Calculated properties

## iron-gallium-phosphorus amorphous alloy (69 at.% Fe, 19 at.% Ga and 12 at.% P)
r2SCAN meta-GGA results
remark: a learned potential made the glass; some cells are partly ordered
harmonic heat capacity (100 K): 0.247 J/(g K)
harmonic heat capacity (150 K): 0.330 J/(g K)
harmonic heat capacity (200 K): 0.374 J/(g K)
harmonic heat capacity (250 K): 0.398 J/(g K)
harmonic heat capacity (300 K): 0.413 J/(g K)
harmonic heat capacity (400 K): 0.428 J/(g K)

## (104)-oriented Ge₅Ir₄ surface (space group P-4c2, no. 116), Ge-terminated, with Ge and Ge beneath
r2SCAN meta-GGA results
work function: 4.8 eV

## TlSe-type In₀.₅Ga₀.₅Te, electron transport
r2SCAN with spin–orbit coupling results
remark: The undoped crystal's own electrons and holes change the coefficient by 10 μV/K or more up to 10²⁰ per cm³ at 300 K, up to 10²⁰ at 600 K and up to 10²⁰ at 900 K, and the second set's often at heavier doping and lower temperature too. Those values hang on the overlap, and on giving electrons and holes the same relaxation time. r2SCAN can close a real gap. HSE06 gives these bands a gap of 0.05 eV
highest power factor over relaxation time (300 K): 8.6 ×10¹⁰ W/(m K² s)
highest power factor over relaxation time (600 K): 25 ×10¹⁰ W/(m K² s)
highest power factor over relaxation time (900 K): 41 ×10¹⁰ W/(m K² s)

## Ca2CoZrO6 (space group P21/c)
r2SCAN+U results
rms displacement at 298 K (Ca, a): 0.081 Å
rms displacement at 298 K (Ca, b): 0.082 Å
rms displacement at 298 K (Ca, c): 0.083 Å
rms displacement at 298 K (Co, a): 0.050 Å
rms displacement at 298 K (Co, b): 0.051 Å
rms displacement at 298 K (Co, c): 0.051 Å

## Pd₂Sr₃ (space group R-3, no. 148)
r2SCAN+rVV10 results
bulk modulus: 32 GPa

## Am₂GaO₇Sb (space group Imma, no. 74)
HSE06 hybrid DFT results
calculated least direct gap: 2.21 eV

## Ca₂FGa₂N₂Na (space group P4/nmm, no. 129)
r2SCAN meta-GGA results
energy of formation: -1.4 eV/atom

## AgRuZn₂ (space group P4/mmm, no. 123)
HSE06 hybrid DFT results
remark: without LO-TO splitting
top optical phonon: 227 cm-1

## V23C6 (space group Fm-3m)
r2SCAN meta-GGA results
elastic constant (C11): 370 GPa
elastic constant (C12): 172 GPa
elastic constant (C44): 122 GPa

## Al₅Si₃ (space group Cmmm, no. 65)
SCAN results
remark: doubtful
density of states within about 0.2 eV of the Fermi level: 0.384 states/eV per atom

## K2AgNp2Se6 (space group P-1)
r2SCAN+rVV10 results
mean Bader charge (K): 0.81 e
mean Bader charge (Ag): 0.46 e
mean Bader charge (Np): 1.91 e
mean Bader charge (Se): -0.98 e

## InMgTe₂ (space group R-3m, no. 166)
r2SCAN+rVV10 results
remark: metallic, and in good metals electrons carry most of the heat
bulk over shear modulus: 1.76
longitudinal sound speed: 3.87 km/s
transverse sound speed: 2.20 km/s
mean sound speed: 2.44 km/s
Debye temperature: 240 K
minimum lattice thermal conductivity: 0.50 W/(m K)